Calculations on ordered Zr0.0625Ti0.9375O2 (P-4m2) with r²SCANh yield a mass density of 3.98 g/cm³ and an energy above the convex hull of competing phases of 11 meV per atom.
Calculations on Rb3Na3MgBr8 (R-3m) with r2SCAN yield a r2SCAN band gap without spin-orbit coupling of 4.77 eV.
With SCAN, we obtain for Fe3C (P6322) (-1.5% biaxial strain in the (0001) plane) a calculated E_gap of 0.00 eV. Experimentally, unstrained Fe3C (Pnma) has a band gap of 0 eV (a metal, no gap).
Calculations on IrRhAgGa (F-43m) (on the lattice of IrRhZnGa) with HSE06 yield a lowest q = 0 optical phonon frequency ν_opt (minus sign if imaginary) of 168.3 cm⁻¹.
Calculations on RbCaICl2 (P4/mmm) with r²SCAN+rVV10 yield an energy separation ΔE to the next valence band of 0.00 eV.
Calculations on CoSiO3 (Pbca) with r²SCAN+U shifted to the HSE06 gap yield a photon energy hν at the 1 per micron onset of direct absorption of 4.29 eV, a calculated onset–gap separation (E_onset − E_gap) of 0.01 eV, a photon energy hν at the 10 per micron onset of direct absorption of 6.37 eV, a direct-transition absorption coefficient α(589 nm) of 0.00 per μm and a theoretical maximum power conversion efficiency of a 0.5 μm thick solar cell from direct absorption of 0.0 %.
Calculations on In2HfI6 (R-3) with r²SCAN+rVV10 yield an incompressibility of 14 GPa.
Calculations on Y3Au2Ga9 (Immm) with r2SCAN yield an interband ε_2 at 3 eV of 19 and an interband ε_2 at 5 eV of 7.4.
Calculations on Hf6O (R-3) with r2SCAN yield a plasma frequency ω_p of 2.17 eV, a square root of the mean-square Fermi velocity of 3.81 ×10⁵ m/s, a figure of merit ρ_0λ of 40.6 ×10⁻¹⁶ Ω m², an ω_p,min of 2.02 eV, a largest principal plasma frequency of 2.45 eV and a resistivity–mean free path product along the best axis of 31.0 ×10⁻¹⁶ Ω m².
With r²SCAN shifted to the HSE06 gap, we obtain for K3Mg2PaO6 (C2/m) a long-wavelength index of refraction of 1.77, an optical dielectric constant of 3.12, a refractive index n (λ = 589 nm) of 1.79, a Δn(λ → ∞) of 0.040, a refractive-index anisotropy at 589 nm of 0.043 and an Abbe number (ν_d) of 50.
Calculations on HfCrCo4 (F-43m) with r2SCAN yield an average volume per atom of 13.0 Å³/atom.
Calculations on CsPdUS3 (Cmcm) with r²SCAN+rVV10 yield a calculated E_gap of 0.45 eV.
Calculations on Y2RhIrIn4 (Amm2) with r2SCAN yield a N_4d(E_F) of Y in states/(eV·Y atom) of 0.70, a N_4d(E_F) of Rh in states/(eV·Rh atom) of 0.38, a N_5d(E_F) of Ir in states/(eV·Ir atom) of 0.40, a N_5s(E_F) of In in states/(eV·In atom) of 0.047 and a N_5p(E_F) of In in states/(eV·In atom) of 0.43.
Calculations on Zn3Fe8GaO16 (Pm) with r²SCAN+U yield an average volume per atom of 10.8 Å³/atom.
With r2SCAN, we obtain for Zr5NbC6(131) (C2/m) a work function φ of 3.70 eV.
Calculations on LiMn2GaO4 (I-42m) with TASK (remark: not the ground state) yield an effective mass of electrons of 0.32 mₑ.